| crystal | symmetry | method | remark | magnetic moment [μB/formula unit] |
|---|---|---|---|---|
| Mg6PdCd2 intermetallic | P-62m | r2SCAN | - | 0.00 |
| CsNaS (cesium sodium sulfide) | P63/mmc | rev-vdW-DF2 | - | 0.00 |
| Cr2Ti5O13 (chromium titanium oxide) | P-1 | r²SCAN+U | - | 0.00 |
| Ca2 Se1 Te1 | P4/mmm | r²SCAN+rVV10 | - | 0.00 |
| V4Fe7RhSi4 | P-43m | LDA | another spin order may be lower | 4.12 |
| Fe4O5 (iron oxide) | Cmcm | r²SCAN+U | - | 0.00 |
| Cd1 Cs3 N1 O5 | P-1 | r2SCAN | - | 0.00 |
| dichromium nitride | Pnnm | PBE | - | 0.00 |